First-principles data

With PBEsol, harmonic, at constant volume, we obtain for Tl2PdSnSe4 [I4/mcm, tetragonal] (element: Tl) a PBEsol harmonic phonon heat capacity CV at 298 K of 193.6 J/(mol K). Calculations on BaMg5Sb4 [I-4m2, tetragonal] (element: Ba) with PBEsol, harmonic, at constant volume yield a PBEsol harmonic phonon heat capacity CV at 298 K of 236 J/(mol K). With PBEsol, harmonic, at constant volume, we obtain for KMgAlP2 [C2/m, monoclinic] (element: K) a PBEsol harmonic phonon heat capacity CV at 298 K of 111.5 J/(mol K). Calculations on YbRhH3 [Pm-3m, cubic] (element: Rh) with PBEsol, harmonic, at constant volume yield a PBEsol harmonic phonon heat capacity CV at 298 K of 73.0 J/(mol K). With PBEsol, harmonic, at constant volume, we obtain for KMgInAs2 [I-4m2, tetragonal] (element: K) a PBEsol harmonic phonon heat capacity CV at 298 K of 119.0 J/(mol K). With PBEsol, harmonic, at constant volume, we obtain for ScAuGe [P63mc, hexagonal] (element: Au) a PBEsol harmonic phonon heat capacity CV at 298 K of 71.1 J/(mol K). Calculations on η-MgZn2 [P63/mmc] with PBEsol, harmonic, at constant volume yield a PBEsol harmonic phonon heat capacity CV at 298 K of 71.1 J/(mol K). In the lab, MgZn2 (P63/mmc) shows a heat capacity of 75 J/(mol K) (290 to 373 K). Calculations on Mg3Pt2Be3 [R-3m] (element: Pt) with PBEsol, harmonic, at constant volume yield a PBEsol harmonic phonon heat capacity CV at 298 K of 170.4 J/(mol K). Calculations on Tb2GeTe [R-3m, rhombohedral] with PBEsol, harmonic, at constant volume yield a PBEsol harmonic phonon heat capacity CV at 298 K of 96.8 J/(mol K). Calculations on Gd2CuCoO6 [R-3, rhombohedral] with PBEsol, harmonic, at constant volume yield a PBEsol harmonic phonon heat capacity CV at 298 K of 202 J/(mol K). With PBEsol, harmonic, at constant volume, we obtain for Na3VO4 [I-42m, tetragonal] a PBEsol harmonic phonon heat capacity CV at 298 K of 158.4 J/(mol K). As measured, Na3VO4 (phase not stated) has a heat capacity of 172.5 J/(mol K) (298 K). With PBEsol, harmonic, at constant volume, we obtain for Li2CuSb [F-43m, cubic] (element: Sb) a PBEsol harmonic phonon heat capacity CV at 298 K of 89.6 J/(mol K).